Calculated properties

GaAlF6 [R-3] | r2SCAN, with faces that PET-OMat relaxed and DFT didn't | nanoparticle formation energy at a size of 5 nm, from slabs relaxed only with a machine-learned interatomic potential -3.315 eV/atom